[DFT-r2SCAN] Ag [Im-3m]: unit cell volume (2 atoms) = 34.99 Å³
[DFT-r2SCAN] Ti6GaSb [Amm2]: unit cell volume (Z = 2) = 273.1 Å³
[DFT-PBEsol] cubic RbKNaAuF6 [No. 216]: unit cell volume (Z = 4) = 653.5 Å³
[r2SCAN+rVV10] monoclinic Cs10Ag5MnTa4Te20 [No. 15]: unit cell volume = 6365 Å³, number of atoms in the cell = 160
[r2SCAN+rVV10] trigonal radium magnesium antimonide (RaMg2Sb2) [No. 164]: unit cell volume (Z = 1) = 167.1 Å³
[DFT (LDA)] Na2HgSiS2Se2 [Fmm2]: unit cell volume (32 atoms) = 799.9 Å³, volume per atom = 25.00 Å³
[r2SCAN+rVV10] trigonal Y6As5S [No. 151]: unit cell volume = 859.3 Å³, number of formula units Z = 3
[PET-OMAD-S (machine-learned potential)] tetragonal ordered In0.75Ga0.25Lu [No. 123]: unit cell volume (8 atoms) = 185.9 Å³
[DFT-PBEsol] rhombohedral potassium tantalum oxide (KTaO3) [No. 148]: unit cell volume (hexagonal axes) = 452.2 Å³, number of formula units Z = 6
[r2SCANh] CaTi2O5 [Pbam]: unit cell volume (Z = 4) = 374.7 Å³
[MACE-MPA-0 (machine-learned potential)] orthorhombic LaInO3: unit cell volume = 288.1 Å³, number of formula units Z = 4, volume per atom = 14.40 Å³
[DFT-PBEsol] trigonal intermetallic TiNb3Pd12 [No. 164]: unit cell volume = 238.2 Å³, number of atoms in the cell = 16